Crystal	Symmetry	Functional	Result
antifluorite Li2Se	Fm-3m	r2SCAN+D3(BJ)	unit cell volume 210.4 Å³; number of atoms in the cell 12
Sn$_2$GePb$_5$	P3m1, trigonal	PET-OMat-S (machine-learned potential)	unit cell volume (16 atoms) 627.8 Å³
PtCo$_2$Al$_6$	Immm, orthorhombic	GGA-PBE	unit cell volume (Z = 2) 286.2 Å³
W7Sb8Se14	P3	r2SCAN+D4	unit cell volume 785.3 Å³; number of formula units Z 1; volume per atom 27.08 Å³
Cs$_2$SrV$_4$O$_{12}$	P4/mmm, tetragonal	TPSS	unit cell volume (Z = 1) 364.2 Å³
PuRbI6	C2/m, No. 12	r2SCAN+rVV10	unit cell volume 716.5 Å³; number of formula units Z 2
ULa7Tl16Cl40	Cm, No. 8	r2SCAN+rVV10	unit cell volume (128 atoms) 3607 Å³
InAsSe$_3$	Cmc2$_1$, orthorhombic	HSE06+D3	unit cell volume 466.0 Å³; number of atoms in the cell 20